Calculated properties

copper(I) dicyanamide (CuC$_{2}$N$_{3}$) [Cmcm] by r²SCAN+rVV10 => distance to the convex hull 346 meV per atom, atomisation energy per atom 5.33 eV/atom, crystal density 2.83 g/cm³
Rb2BiF7 [C2/c] by DFT (r2SCAN) => distance to the convex hull 0.0 meV per atom, atomisation energy per atom 3.53 eV/atom, crystal density 5.13 g/cm³, formation energy E$_{f}$ calculated with spin–orbit coupling (SOC) -2.480 eV/atom
Na$_{2}$NbBr$_{6}$ [R-3] by r²SCAN+rVV10 => distance to the convex hull 50 meV per atom, atomisation energy per atom 3.33 eV/atom, crystal density 3.90 g/cm³
CaCuCrTe3 [P21/m] by r²SCAN+rVV10 => distance to the convex hull 75 meV per atom, atomisation energy per atom 3.73 eV/atom, crystal density 5.96 g/cm³, formation energy E$_{f}$ calculated with spin–orbit coupling (SOC) -0.787 eV/atom
La$_{2}$MgNbO$_{6}$ [R-3] by DFT (r2SCAN) => distance to the convex hull 45 meV per atom, atomisation energy per atom 6.63 eV/atom, crystal density 6.40 g/cm³
CrPaF$_{6}$ [I4/mmm] by r²SCAN+U => distance to the convex hull 65 meV per atom, crystal density 4.16 g/cm³, formation energy E$_{f}$ calculated with spin–orbit coupling (SOC) -3.544 eV/atom
gamma′-GaSe [R-3m] by r²SCAN+rVV10 => distance to the convex hull 0.0 meV per atom, atomisation energy per atom 3.54 eV/atom, crystal density 5.02 g/cm³; vs expt.: GaSe (phase not stated): density 5.03 g/cm³ (298 K)
RbH3 [R3m] by DFT (r2SCAN) => distance to the convex hull 53 meV per atom, atomisation energy per atom 2.01 eV/atom, crystal density 1.97 g/cm³
Cs$_{2}$Rb$_{2}$IrO$_{4}$ [C2/m] by DFT (r2SCAN) => distance to the convex hull 8 meV per atom, atomisation energy per atom 3.71 eV/atom, crystal density 5.49 g/cm³, formation energy E$_{f}$ calculated with spin–orbit coupling (SOC) -1.338 eV/atom
TlPdH$_{2}$F$_{8}$ [P-1] by r²SCAN+rVV10 => distance to the convex hull 68 meV per atom, atomisation energy per atom 3.23 eV/atom, crystal density 5.76 g/cm³, formation energy E$_{f}$ calculated with spin–orbit coupling (SOC) -1.671 eV/atom
Rb$_{3}$OsH$_{7}$ [P4$_{2}$/mnm] by DFT (r2SCAN) => distance to the convex hull 0.0 meV per atom, atomisation energy per atom 2.76 eV/atom, crystal density 3.97 g/cm³, formation energy E$_{f}$ calculated with spin–orbit coupling (SOC) -0.330 eV/atom
Cs2TiI4 [Fmmm, orthorhombic] by r²SCAN+U+rVV10 => distance to the convex hull 34 meV per atom, crystal density 4.30 g/cm³, formation energy E$_{f}$ calculated with spin–orbit coupling (SOC) -1.435 eV/atom
KCaSmBr$_{6}$ [P-31c] by r²SCAN+rVV10 (remark: 4f levels left out) => distance to the convex hull 27 meV per atom, crystal density 3.64 g/cm³
BaYPuO6 [P-31c] by r²SCAN+U => distance to the convex hull 89 meV per atom, crystal density 5.93 g/cm³